r2SCAN meta-GGA run on tetragonal La2YSnO (space group P4/mmm) finished: mean Bader atomic volume of lanthanum = 24.8 Å^3, mean Bader atomic volume of yttrium = 19.0 Å^3, mean Bader atomic volume of tin = 42.4 Å^3, mean Bader atomic volume of oxygen = 12.6 Å^3
r2SCAN meta-GGA run on rhombohedral Mo2C (space group R-3m) finished: mean Bader atomic volume of molybdenum = 14.1 Å^3, mean Bader atomic volume of carbon = 8.9 Å^3
r2SCAN+rVV10 run on orthorhombic CaY2Se4 (space group Imma) finished: mean Bader atomic volume of calcium = 13.8 Å^3, mean Bader atomic volume of yttrium = 15.0 Å^3, mean Bader atomic volume of selenium = 37.7 Å^3
r2SCAN meta-GGA run on rhombohedral Ca2Pt7 (space group R-3m) finished: mean Bader atomic volume of calcium = 12.9 Å^3, mean Bader atomic volume of platinum = 19.8 Å^3
r2SCAN+rVV10 run on rhombohedral Y3In3TiTe8 (space group R-3m) finished: mean Bader atomic volume of yttrium = 16.5 Å^3, mean Bader atomic volume of indium = 27.6 Å^3, mean Bader atomic volume of titanium = 12.0 Å^3, mean Bader atomic volume of tellurium = 43.2 Å^3
r2SCAN+U run on monoclinic Cu2Ge3O8 (space group C2/m) finished: mean Bader atomic volume of copper = 10.0 Å^3, mean Bader atomic volume of germanium = 6.1 Å^3, mean Bader atomic volume of oxygen = 11.9 Å^3
r2SCAN meta-GGA run on tetragonal FePdGa2 (space group P4/mmm) finished: mean Bader atomic volume of iron = 12.2 Å^3, mean Bader atomic volume of palladium = 16.7 Å^3, mean Bader atomic volume of gallium = 12.4 Å^3
r2SCAN meta-GGA run on monoclinic Ti4Ta2Au3C3 (space group C2/c) finished: mean Bader atomic volume of titanium = 9.2 Å^3, mean Bader atomic volume of tantalum = 13.3 Å^3, mean Bader atomic volume of gold = 23.1 Å^3, mean Bader atomic volume of carbon = 12.3 Å^3